Simulation summary

## CuMgBeAlS4 (Pc, monoclinic)
r²SCAN results
dimensionless Fröhlich parameter α (electrons): 0.54
Eb of the large electron polaron: 31.1 meV
Fröhlich polaron mass for electrons: 0.329 mₑ
Fröhlich coupling constant for holes: 1.47
Eb of the large hole polaron: 86.3 meV